Calculated properties

formula  symmetry  functional  result
KMg3ZnPAs2  Pmm2  DFT (r2SCAN)  cell volume 189.9 Å³; number of atoms in the cell 8
MoW2V2Ta  Amm2  PET-OMAD-S (machine-learned potential)  volume of the unit cell (Z = 2) 180.9 Å³
GaZr2Y  Cmcm  DFT (r2SCAN)  cell volume 378.9 Å³; number of formula units Z 4; volume per atom 23.68 Å³
CuRhRaH6  P2_1/c  DFT (r2SCAN)  unit cell volume (Z = 4) 401.0 Å³
SnRh2Cr  I4/mmm  SevenNet-0 (machine-learned potential)  unit cell volume (Z = 2) 123.6 Å³
Li2SeS  P6_3mc  DFT (r2SCAN)  volume of the conventional unit cell 142.2 Å³; number of formula units Z 2
YAsO3  P2_1/c  r²SCAN+rVV10  unit cell volume 297.6 Å³; number of formula units Z 4
B19 IrW  Pmma  DFT (PBE)  unit cell volume (Z = 2) 60.71 Å³
Pd2NiMn  I4/mmm  DFT (r2SCAN)  unit cell volume 110.5 Å³; number of atoms in the cell 8; volume per atom 13.81 Å³
Cs4ZnSe4  P21212  r²SCAN+rVV10  conventional cell volume (18 atoms) 747.4 Å³
Cs2AuSbCl6  P4/mmm  DFT (r2SCAN)  volume of the unit cell 314.9 Å³; number of atoms in the cell 10
ZnMn  Pm-3m  DFT (PBEsol)  cell volume V 25.42 Å³; number of atoms in the cell 2
Ga2CoSe3  P3m1  r²SCAN+rVV10  conventional cell volume 138.8 Å³; number of atoms in the cell 6
InSbSe3  P321  r²SCAN+rVV10  unit cell volume 1919 Å³; number of formula units Z 14
Tl2Ag2TiS4  P42/mcm  r²SCAN+rVV10  volume of the unit cell (Z = 2) 444.2 Å³
YAtCl2  C2/m  r²SCAN+rVV10  unit cell volume 562.7 Å³; number of atoms in the cell 16; volume per atom 35.17 Å³
CdGaAsSe  R3m  MACE-MPA-0 (machine-learned potential)  unit cell volume (hexagonal axes) 320.9 Å³; number of formula units Z 3
Sn3ZnSr2  Cm  DFT (r2SCAN)  unit-cell volume (Z = 2) 366.4 Å³
Cd2SrP2  P-3m1  DFT (PBEsol)  cell volume V 116.1 Å³; number of atoms in the cell 5
Nb2CP  P63/mmc  DFT (LDA)  volume of the conventional unit cell (8 atoms) 104.4 Å³; volume per atom 13.05 Å³
YCd2SrTe4  P2/m  DFT (r2SCAN)  unit cell volume 257.5 Å³; number of formula units Z 1
Li5Fe2AlO8  C2  r²SCAN+U  conventional cell volume 263.7 Å³; number of atoms in the cell 32; volume per atom 8.240 Å³
CuAu-ordered Ga2SbAs  P-4m2  PET-OMAD-S (machine-learned potential)  cell volume V 102.1 Å³; number of formula units Z 1; volume per atom 25.53 Å³
NiCo3  P-6m2  EAM (force field)  unit cell volume 43.91 Å³; number of atoms in the cell 4; volume per atom 10.98 Å³